First-principles data

Crystal, Space group, Case, Theory, Remark, Result
Ba3O9SnTa2, "P-3m1, No. 164", -, r²SCAN, -, mean Bader charge (Ba) 1.61 e; mean Bader charge (Sn) 1.48 e; mean Bader charge (Ta) 2.94 e; mean Bader charge (O) -1.35 e
CsRb(O2)Cl, Cm, -, r2SCAN+rVV10, -, electron density of states mass 4.5 m_e; effective density of conduction states at 300 K 2.4e+20 per cm³; distance to the next conduction band of its spin 2.69 eV; distance to the conduction bottom of the other spin 2.63 eV; hole mass 5.3 m_e; hole density of states mass 4.4 m_e
Au3Y, "Pmmn, No. 59", -, r²SCAN, -, field gradient Vzz (Y) -1.35 ×10²¹ V/m²; field gradient's asymmetry (Y) 0.86
La4BiSe3, I4/mmm, -, r2SCAN+rVV10, -, unscreened plasma energy of free electrons 4.30 eV; least unscreened plasma energy over polarisations 3.91 eV; lowest plasmon 1.59 eV; width of clear window above plasmon 0.00 eV; sunlight absorbed by an opaque piece 56 %; daylight through a 10 nm film 63 %
GeIrS, "P21/c, No. 14", at 300 K, r²SCAN, -, frequency below which heat is carried (50%) 70 cm-1; frequency below which heat is carried (90%) 117 cm-1
amorphous Si42Al23Ba23Sr12 oxynitride with 44% N, -, -, r2SCAN+rVV10, a learned potential made the glass, density 3.94 g/cm³
B2O6Tl2Zr, "R-3m, No. 166", -, r2SCAN+rVV10, -, net moment 0.00 μB per atom
β-magnesium molybdate, "C2/m, No. 12", -, PBE+D3, D3 may have made this false, lattice constant a 10.317 Å; lattice constant b 9.316 Å; lattice constant c 7.054 Å; cell angle β 106.90 degrees
Ag3HoS6Y2, "C2/m, No. 12", -, r2SCAN+rVV10, -, electron mass (along b) 0.88 m_e; electron mass (at 22° from [101]) 0.92 m_e; electron mass (at 20° from [10−1]) 3.0 m_e
Br5MnPbTl, "C2/c, No. 15", -, r2SCAN+U+rVV10, -, mean electron mass 1.00 electron masses
In3Na3O8Pd (001) surface, "C2/m, No. 12", -, r²SCAN, -, surface energy 0.71 J/m²
C16H13N3, "P-1, No. 2", -, r2SCAN+rVV10, -, elastic constant (C44) 6.6 GPa; elastic constant (C55) 7.1 GPa; elastic constant (C66) 4.2 GPa; elastic constant (C14) -0.1 GPa; elastic constant (C15) 1.1 GPa; elastic constant (C16) 1.2 GPa
CoSn2/Ga2AsP (001) Schottky contact, -, -, r²SCAN, -, interface energy 0.83 J/m²
NiRh4Ti5, "P4/mmm, No. 123", -, r²SCAN, -, energy of formation -0.69 eV per atom
CsF6LiTi (11-20) surface, "P312, No. 149", 5.3 Å film, PBEsol, -, surface ionization energy 8.72 eV
"glassy Se-Ge-S (28 at.% Ge and 23 at.% S, balance Se)", -, -, r2SCAN+rVV10, a learned potential made the glass; this method failed its lab check; its conductivities tend to be low, Allen-Feldman thermal conductivity at 300 K 0.144 W/(m K); thermal diffusivity at 300 K 0.114 mm²/s
InPRb2, "Amm2, No. 38", -, r2SCAN+rVV10, -, mean electron mass 0.89 electron masses
CdCu2SSe3Si, "Cm, No. 8", "aluminum at the silicon position (Al_Si), in the growth that favours it most", r2SCAN with HSE06 band edges, -, formation energy with Fermi level at valence band top (charge 0) 1.18 eV; formation energy with Fermi level at valence band top (charge -1) 1.26 eV
I-43d Y2C3(110) on P21/c SrBiO3(010), -, -, r2SCAN+rVV10 with HSE06 band edges, this method failed a lab check: a barrier's change between two metals on one substrate, electron barrier -0.61 eV; hole barrier 1.70 eV
ordered Sn0.1Si0.4Ge0.5, "R3m, No. 160", -, PBEsol, -, lowest optical phonon at the zone centre (negative if imaginary) 41.55 cm⁻¹
AuCu2Sc6, "Immm, No. 71", -, r²SCAN, -, resistivity times mean free path along worst axis 32.4 ×10⁻¹⁶ Ω m²; spin polarisation of current -2 %
AuCs4I3, "P4/mmm, No. 123", -, r2SCAN+rVV10, -, "density-of-states mass of the electrons 0.43 mₑ; density-of-states mass of the holes 2.72 mₑ; electrons' least distance to the next band, among the states near their edge 0.94 eV; electron mass in the lightest direction 0.24 mₑ; electron mass in the heaviest direction 0.60 mₑ; distance from the electrons' edge to the other spin's 0.00 eV"
ordered Hf0.75Ti0.25Pd3, "P-3m1, No. 164", -, r2SCAN+D3(BJ)-ATM, -, density of states within about 0.4 eV of the Fermi level 0.220 states/eV per atom
GaNiO4Sc, "Imma, No. 74", -, r2SCAN+U, -, highest phonon frequency 723 cm-1; mean phonon frequency 371 cm-1; Debye temperature of the mean phonon frequency 712 K; widest phonon gap 0 cm-1; zero point energy 69.0 meV/atom; isochoric specific heat at 298 K 0.556 J/(g K)